r²SCAN+rVV10 gives rock-salt CrN a unit cell volume of 70.56 Å³ and a number of atoms in the cell of 8.